Formula; Symmetry; Theory; Remark; Result
In₂Ga₂AlP₅; #44; PBEsol; -; "unit cell volume 442.8 Å³; number of formula units Z 2"
bunsenite (NiO); -; r2SCAN+U; -; "cell volume V (Z = 4) 73.20 Å³; volume per atom 9.150 Å³"
Sr₂MnWO₆; #14; CHGNet 0.3.0 (machine-learned potential); not the ground state; "cell volume V 270.4 Å³; number of atoms in the cell 20; volume per atom 13.52 Å³"
Mo₃Al₄; #139; PET-OMat-S (machine-learned potential); -; "unit-cell volume 215.8 Å³; number of formula units Z 2"
TiAgIr₂; #123; PBEsol; -; "cell volume 58.52 Å³; number of atoms in the cell 4"
PbGe₂C; #160; LDA; -; "unit cell volume (hexagonal axes, 12 atoms) 232.7 Å³; volume per atom 19.39 Å³"
Ba₄SO₃; #221; PBEsol; -; cell volume V (8 atoms) 192.2 Å³
CdSn₃O₄; #99; LDA; -; unit cell volume (8 atoms) 134.5 Å³
LiCd₁₃Ti₆Cl₃₈; #148; r2SCAN+U+rVV10; -; conventional cell volume (hexagonal axes, Z = 3) 4190 Å³
hexagonal close-packed Ru; -; PBEsol; -; "unit cell volume (2 atoms) 26.60 Å³; volume per atom 13.30 Å³"
Ca₂PtZn₂; #15; r2SCAN; -; volume of the unit cell (20 atoms) 432.2 Å³
ScTlTe₂O₈; #164; HSE06; -; "unit-cell volume (12 atoms) 227.6 Å³; volume per atom 18.97 Å³"
La₂U₂Se₇; #44; r2SCAN+rVV10; -; "unit cell volume 572.2 Å³; number of atoms in the cell 22"
ordered Ga₀.₅Al₀.₅Bi; #122; PET-MAD-S 1.6 (machine-learned potential); -; "cell volume 516.2 Å³; number of atoms in the cell 16; volume per atom 32.26 Å³"
Al₂SSeTe; #8; LDA; -; "unit cell volume 250.8 Å³; number of formula units Z 2; volume per atom 25.08 Å³"
LaPtPb2Si; I4mm; OFR2; -; conventional cell volume (10 atoms) 242.0 Å³
In4S5; I4/m; r2SCAN; -; "cell volume (Z = 2) 402.5 Å³; volume per atom 22.36 Å³"
CaCuIn₅; #123; r2SCAN; -; unit cell volume (7 atoms) 165.3 Å³
ZrTaGa; #74; PBEsol; -; "volume of the unit cell 219.9 Å³; number of atoms in the cell 12; volume per atom 18.33 Å³"
Sr₂AgO₂Br; #166; SOGGA; -; "volume of the unit cell (hexagonal axes) 405.2 Å³; number of atoms in the cell 18; volume per atom 22.51 Å³"
RuAgP; #216; PET-OMat-S (machine-learned potential); -; "volume of the conventional unit cell 188.4 Å³; number of formula units Z 4; volume per atom 15.70 Å³"
CoAlCl6; C2; r2SCAN+U+rVV10; -; "unit cell volume 337.4 Å³; number of atoms in the cell 16"
BiIn₃PAs₃; #38; PBE; -; conventional cell volume (Z = 2) 495.9 Å³
Ga2In2AsPSb2; Pm; PBE; -; cell volume V (8 atoms) 231.9 Å³
Ti₃MoCo₂SiGe₂; #6; r2SCAN; -; conventional cell volume (9 atoms) 125.9 Å³
IrCoAl2; Fm-3m; HSE06; -; "volume of the unit cell 198.0 Å³; number of formula units Z 4"
HfZr₂N; #36; r2SCAN; -; volume of the unit cell (Z = 4) 286.4 Å³
Ru₄Rh₂NiAl₇; #12; PET-OMat-S (machine-learned potential); -; cell volume (28 atoms) 372.1 Å³
L12 MnNi₃; #221; r2SCAN; -; "cell volume V 44.75 Å³; number of atoms in the cell 4"
CaVO3F; P21/m; r2SCAN; -; "cell volume 143.9 Å³; number of atoms in the cell 12"
Sr₂CaMgCu₄Sb₄; #12; PET-OMat-S (machine-learned potential); -; volume of the unit cell (Z = 2) 570.8 Å³
Ba₂CaSb₂; #164; PBEsol; -; "unit cell volume 196.9 Å³; number of atoms in the cell 5"